We ran DFT (LDA) on the (11-20) surface of GaAlAsBi [R3m, no. 160] (film 10.5 angstroms in thickness) and found that its surface energy is 0.5 J/m^2. When Ba2PI [R-3m] is calculated with BLYP+D3(BJ), the lowest zone-center optical phonon frequency (negative if imaginary) is 61.04 cm^-1. We ran r2SCAN+rVV10 on Ba<sub>2</sub>SrI<sub>3</sub>Br<sub>3</sub> [P-6, no. 174] and found that its mean atomic volume is 36 Å^3/atom. We ran DFT-HSE06 on YTlSe<sub>2</sub> [R-3m, no. 166] and found that its computed minimum direct energy gap is 2.622 eV. When B3 ZnO (+2.4% uniaxial deformation along [110]) is calculated with DFT-PBE, the computed band-gap energy is 0.6 eV. When unstrained ZnO (zinc blende, F-43m) is measured, the band gap is 3.27 eV. We ran r2SCAN+rVV10 on MgGa<sub>2</sub>Te<sub>4</sub> [I-42m, no. 121] and found that its ε<sub>s</sub> is 11. When KBaBiCl6 [Pc] is calculated with r2SCAN+rVV10, the formation energy from the elements is -2.0 eV atom⁻¹. When hexagonal WC (-2.4% uniaxial deformation along [0001]) is calculated with DFT-r2SCAN, the bulk resistivity at room temperature is 11 μΩ-cm. In the lab, unstrained WC (WC type, P-6m2) shows a resistivity of 19.2 μΩ cm. When CdFeInS<sub>4</sub> [P3m1, no. 156] is calculated with DFT-r2SCAN, the stabilization energy of the most stable spin configuration found, collinear or not, relative to the trial's own configuration is 1.7 meV per magnetic atom, the non-collinear energy gain ΔE at fixed cell and atomic positions is 20.5 meV per magnetic atom, the angle between the nearest non-collinear spins is 120 deg, the noncollinear (NCL) energy gain ΔE vs. the lowest collinear (CL) state is 1.7 meV per magnetic atom, the energy gain of noncoplanar order over the lowest coplanar or collinear state is 0.0 meV per magnetic atom and the ΔE = E(FM) − E(lowest order, noncollinear included) is 348 meV per magnetic atom. When NbMn<sub>6</sub>Ga<sub>2</sub>Ge<sub>4</sub> [P6/mmm, no. 191] is calculated with DFT-PBE, the formation energy from the elements is -0.2 eV atom⁻¹. We ran HSE06@PBE on the (110) surface of SnGeSeTe [P4mm] (11.8 Å film) and found that its E<sub>vac</sub> − E<sub>CBM</sub> is 3.6 eV. We ran DFT-PBE on TaCoP [Pnma, no. 62] and found that its mass per unit volume is 11.78 g/cm³, its ΔE vs. competing phases is -71 meV/atom, its cohesive energy per atom is 6.38 eV atom⁻¹ and its DOS(E<sub>F</sub>) is 0.73 per eV per atom. When MnHfO<sub>3</sub> [R-3c, no. 167] is calculated with r2SCAN+U, the mass per unit volume is 7.67 g/cm³. When NpAsS [P2<sub>1</sub>/m, no. 11] is calculated with DFT-r2SCAN, the formation energy from the elements is -1.6 eV atom⁻¹. We ran DFT-r2SCAN on SrB<sub>4</sub>O<sub>7</sub> [Pmn2<sub>1</sub>, no. 31] and found that its mass per unit volume is 4.01 g/cm³, its ΔE vs. competing phases is -24 meV/atom and its cohesive energy per atom is 6.69 eV atom⁻¹. Experimentally, it has a density of 4.01 g/cm³ (orthorhombic, single crystal). When Th<sub>2</sub>IrP<sub>2</sub> [I4/mmm, no. 139] is calculated with DFT-r2SCAN, the net spin moment is 0.0 μB per atom. When a nanosheet of W<sub>2</sub>MoS<sub>4</sub>Se<sub>2</sub> [Cm, no. 8] (thickness of 2 layers) is calculated with PET-MAD-S 1.6+D3(BJ) (machine-learned potential), the cleaving energy is 0.5 J/m^2. We ran DFT-r2SCAN on rock-salt ZrN [Fm-3m] (+1.2% biaxial strain in the (001) plane) and found that its phonon-limited basal-plane resistivity at 300 K is 17.30 μΩ-cm, its c-axis electron-phonon resistivity at 300 K is 14.33 μΩ-cm, its λ<sub>ep</sub> is 0.908 and its mean free path of electrons at 300 K is 4.320 nm. When unstrained ZrN (Fm-3m) is measured, the electron–phonon coupling constant is 0.67. When unstrained ZrN (cubic (A1), Fm-3m) is measured, the resistivity is 13.6 μΩ cm. When unstrained ZrN (fcc, Fm-3m) is measured, the resistivity is 21 μΩ cm. When Ta<sub>2</sub>HfC<sub>3</sub> [I4/mmm, no. 139] is calculated with DFT-PBEsol, the lowest zone-center optical phonon frequency (negative if imaginary) is 140.6 cm^-1, the phonon-limited basal-plane resistivity at 300 K is 20.12 μΩ-cm, the c-axis electron-phonon resistivity at 300 K is 14.66 μΩ-cm, the λ<sub>ep</sub> is 0.665 and the mean free path of electrons at 300 K is 5.349 nm. When IrSbS [Pmn2<sub>1</sub>, no. 31] is calculated with DFT (LDA), the computed minimum direct energy gap is 0.859 eV. When IrO<sub>2</sub>F<sub>3</sub> [C2/m, no. 12] is calculated with r2SCAN+D4, the mean atomic volume is 14 Å^3/atom. We ran DFT-r2SCAN on Sr6Mg2(CO4)(BO3)4 [Fd-3] and found that its mean atomic volume is 13 Å^3/atom. We ran DFT-PBE on EuMgIn<sub>3</sub> [I-4m2, no. 119] and found that its rigidity modulus is 22 GPa and its E is 54 GPa. When the (100) surface of Bi2O2Se [I4/mmm] (7.7 Å film) is calculated with HSEsol, the computed band-gap energy is 2.1 eV. When Cs<sub>2</sub>RbI<sub>3</sub> [C2/m, no. 12] is calculated with HSEsol, the mean atomic volume is 54 Å^3/atom. We ran DFT-r2SCAN on Rh3ZnAl2 [P-3m1] and found that its net spin moment is 0.0 μB per atom. When Na<sub>3</sub>Si<sub>5</sub>B<sub>3</sub>O<sub>16</sub> [P6<sub>3</sub>, no. 173] is calculated with DFT-r2SCAN, the net spin moment is 0.0 μB per atom. We ran DFT-r2SCAN on A15 Nb<sub>3</sub>Si and found that its net spin moment is 0.0 μB per atom. We ran r2SCAN+U on KCuMn<sub>2</sub>O<sub>6</sub> [C2/m, no. 12] and found that its largest atom-resolved magnetic moment is 2.68 μ_B, its saturation magnetisation μ_0M_s is 0.00 T and its magnetic energy difference ΔE = E<sub>other</sub> − E<sub>FM</sub> (lowest-energy other order) is -73 meV per magnetic atom. We ran DFT-PBEsol on NaTi<sub>2</sub>N<sub>3</sub> [P-3m1, no. 164] and found that its ion-clamped dielectric constant is 11.18, its lowest optical phonon frequency at Γ is 115 cm^-1, its frequency of the highest optical mode at the Γ point (LO–TO splitting included) is 685 cm^-1 and its mean polar phonon frequency is 223 cm^-1. We ran DFT-r2SCAN on Pb<sub>3</sub>SnS<sub>4</sub> [R3m, no. 160] and found that its net spin moment is 0.0 μB per atom. When MnMo<sub>2</sub>N<sub>3</sub> [P6<sub>3</sub>/mcm, no. 193] is calculated with DFT-r2SCAN, the largest atom-resolved magnetic moment is 3.85 μ_B, the saturation magnetisation μ_0M_s is 0.63 T and the magnitude of the spin polarisation of the Fermi-level density of states is 19 %.